formula & space group & method & result \\
\hline
tetragonal AlBN2 & P-4m2, tetragonal & PET-OMAD-S (machine-learned potential) & wavenumber of the lowest-lying optical phonon at the Brillouin zone centre (negative if imaginary) 406.1 cm⁻¹; coefficient of linear expansion at 300 K averaged over the three principal axes 3.302 ppm/K; basal-plane linear expansion coefficient α⊥ at 300 K 5.447 ppm/K; αc at 300 K -0.987 ppm/K; mode-averaged Grüneisen parameter at T = 300 K 0.954; isobaric heat capacity at 300 K 52.68 J/(mol K) \\
monoclinic cesium mercury chloride (CsHg4Cl5) & C2/m, monoclinic & PET-MAD, harmonic (on a structure that the potential relaxed and DFT didn't) & edge ratio ν_high/ν_low of the lowest-lying vibrational band gap predicted by an ML potential (1 for a gapless spectrum) 1.43; zero-point vibrational energy (ZPVE) from a machine-learning interatomic potential 19.0 meV atom⁻¹; vibrational contribution to the entropy at T = 298 K (ML potential) 499 J/(mol K); harmonic heat capacity at 298 K by a learned potential 242 J/(mol K) \\
Zr3B4 & Immm & PBEsol, quasi-harmonic to first order, at constant pressure, with the electrons' part, if any & constant-pressure heat capacity at 300 K calculated with PBEsol 129.5 J/(mol K) \\
tetragonal barium zinc sulfide (BaZn7S8) & P-4m2, tetragonal & r²SCAN, harmonic, at constant volume & lattice specific heat at 298 K in the harmonic approximation (r2SCAN) 363 J/(mol K) \\